Mg5Ag (P-6m2, #187) | r²SCAN | theoretical density: 3.00 g/cm³ | energy relative to the most stable decomposition products: 58 meV per atom | atomization energy per atom: 1.94 eV atom⁻¹ | D(E_F): 0.26 per eV per atom
Ta2MoB2 (P4/mbm, #127) | r²SCAN | theoretical density: 13.14 g/cm³ | energy relative to the most stable decomposition products: -55 meV per atom | atomization energy per atom: 7.55 eV atom⁻¹ | D(E_F): 0.21 per eV per atom
LuAuAg (I4mm, #107) | r²SCAN | theoretical density: 13.36 g/cm³ | ⟨d_NN⟩: 2.943 Å | a: 3.645 Å | c-axis lattice parameter: 8.977 Å | ⟨d_NN⟩ (Lu site, 10-fold coordination): 2.982 Å
CaCoSi (P4/nmm, #129) | r2SCAN+rVV10 | theoretical density: 3.76 g/cm³ | atomization energy per atom: 4.48 eV atom⁻¹ | D(E_F): 0.482 per eV per atom
KH2I (Pmmn, #59) | r2SCAN+D3(BJ) | theoretical density: 2.504 g/cm³ | b: 5.011 Å
strontium cobaltite (SrCoO3) (Cmcm, #63) | r²SCAN | theoretical density: 5.93 g/cm³ | energy relative to the most stable decomposition products: 176 meV per atom | atomization energy per atom: 4.87 eV atom⁻¹ | D(E_F): 0.26 per eV per atom [measured: SrCoO3 (perovskite, Pm-3m): density 5.605 g/cm³ (from unit-cell volume)]
amorphous Ti59Si41 oxide | r2SCAN+rVV10 (remark: a learned potential made the glass) | density (d): 3.016 g/cm³ | Young's modulus E: 77.321 GPa | mean cation coordination number: 4.631 | bond length averaged over all bonds: 1.788 Å | per-atom formation energy: -3.126 eV atom⁻¹
InIrO4 (P2/c, #13) | r²SCAN | theoretical density: 8.72 g/cm³
Co62B33W5 metallic glass | r²SCAN (remark: a learned potential made the glass) | mass per unit volume: 8.88 g/cm³
amorphous W62B38 | r²SCAN (remark: a learned potential made the glass) | mass per unit volume: 15.9 g/cm³
ordered BeTe0.5Se0.5 (R3m, #160) | r²SCAN | theoretical density: 4.68 g/cm³ | energy relative to the most stable decomposition products: 49 meV per atom | atomization energy per atom: 3.75 eV atom⁻¹
LaLu3O4F4 (Imm2, #44) | r²SCAN | theoretical density: 8.135 g/cm³ | ⟨d_NN⟩: 2.187 Å | a: 3.319 Å | b: 12.23 Å | c-axis lattice parameter: 8.084 Å | ⟨d_NN⟩ (O site, 12-fold coordination): 2.791 Å